Calculations on intermetallic NbAl in Fd-3m, #227 (keeping the WAl lattice) with PBEsol (remark: doubtful: two programs disagree under PBEsol) yield a bulk resistivity at room temperature of 21 uOhm cm. With r²SCAN, we obtain for intermetallic HfNb$_{5}$Au$_{2}$ in P-4m2, #115 a ρ of 11.87 g/cm³, a ⟨d$_{NN}$⟩ of 2.685 angstrom, a unit cell dimension a of 5.231 angstrom, a length of lattice vector c of 5.304 angstrom, an avg. distance from Nb to its 14 NNs of 3.054 angstrom and an avg. distance from Hf to its 14 NNs of 3.059 angstrom. With r²SCAN, we obtain for Na5Al3F14 in P4/mnc a distance to the convex hull of 0.0 meV atom⁻¹, a cohesive energy per atom of 4.81 eV/atom and a ρ of 3.06 g/cm³. Measurements on it find a density of 3 g/cm³ (chiolite, 298 K). With r2SCAN+rVV10, we obtain for KTlBeBr$_{4}$ (potassium thallium beryllium bromide) in P2$_{1}$/m, #11 an occupied Br 4p band center relative to the valence band maximum of -1.32 eV. With r²SCAN, we obtain for intermetallic SrAu$_{2}$Ga$_{3}$ in C2/m, #12 a bare conduction-electron plasma energy E$_{p}$ of 4.82 eV, a lowest unscreened intraband plasma energy over electric-field directions of 3.63 eV, a lowest plasmon energy ħω_pl of 12.76 eV, a LSPR quality factor −ε′/ε″ (λ = 633 nm) of 0.65, an α$_{s}$ (opaque sample) of 32 % and a fraction of daylight transmitted by a 10-nm-thick film of 29 %. With HSE06, we obtain for SrAl2SiO3N2 in P212121 an ε$_{inf}$ of 3.20, a refractive index of 1.79, a birefringence of 0.029, a reflectivity below the band gap of 0.080 and an electronic part of the polarisability (α$_{el}$) of 11.4 Å³ per formula unit. With r²SCAN, we obtain for intermetallic Mo$_{2}$Rh$_{3}$Pt$_{3}$ in Pm, #6 an average atomic basin volume of molybdenum from Bader analysis of 12.4 Å3, an average atomic basin volume of rhodium from Bader analysis of 14.3 Å3 and an average atomic basin volume of platinum from Bader analysis of 16.4 Å3. Calculations on ordered Hf$_{0.8}$Ti$_{0.2}$C in I4/m, #87 with the bands' velocities (r2SCAN, with PBEsol's spin-orbit correction) yield a r²SCAN intraband plasma frequency with spin-orbit coupling correction, if any of 3.35 eV.